First-principles data

NiAs-type IrSn / PET-OMAD-S (machine-learned potential) / entropy S at T = 298.15 K 78.94 J/(mol K)
BaSrAg2P2 [P-3m1] / PBEsol / entropy S at T = 298.15 K 232.56 J/(mol K)